Simulation summary

* ordered Ba$_{0.75}$Sr$_{0.25}$MoO$_4$ in P1: AMSET without the carriers' screening of phonons (r²SCAN's bands fitted to HSE06's, with spin-orbit coupling) μ$_e$ (AMSET, 900 K) 0.0 cm²/Vs, AMSET power factor at 900 K and optimal electron doping 0.4 μW/(cm K²), Seebeck coefficient calculated with AMSET at 900 K and an electron concentration of 10¹⁹ cm⁻³ -579 μV K⁻¹, ZT at optimal n-type doping (T = 900 K, assumed κ$_L$) 0.03, AMSET electron mobility along the second-best axis at 900 K 0.0 cm²/Vs, inverse electron lifetime due to polar phonons in the impurity-free crystal at 900 K 2015.7 per ps
* MoSeS (molybdenum sulfide selenide) in P$\bar{3}$m1: AMSET without the carriers' screening of phonons (r²SCAN's bands fitted to HSE06's, with spin-orbit coupling) μ$_e$ (AMSET, 900 K) 90 cm²/Vs, AMSET power factor at 900 K and optimal electron doping 98.1 μW/(cm K²), Seebeck coefficient calculated with AMSET at 900 K and an electron concentration of 10¹⁹ cm⁻³ -579 μV K⁻¹, ZT at optimal n-type doping (T = 900 K, assumed κ$_L$) 3.59, AMSET electron mobility along the second-best axis at 900 K 95 cm²/Vs, inverse electron lifetime due to polar phonons in the impurity-free crystal at 900 K 9.0 per ps
* CaPb$_2$SnTe$_4$ in R$\bar{3}$m, temperature: 900, bands: hse06, carriers: electrons, doping: 19: AMSET without the carriers' screening of phonons (r²SCAN's bands fitted to HSE06's, with spin-orbit coupling) μ$_e$ (AMSET, 900 K) 38 cm²/Vs, AMSET electron mobility along the second-best axis at 900 K 56 cm²/Vs, Fröhlich scattering fraction for electrons in the impurity-free crystal at 900 K 96 %, inverse electron lifetime due to polar phonons in the impurity-free crystal at 900 K 208.0 per ps, AMSET-calculated mobility at 900 K for an electron concentration of 10¹⁹ cm⁻³ 33 cm²/Vs, AMSET n-type conductivity at 900 K for n = 10¹⁹ cm⁻³ 53 S/cm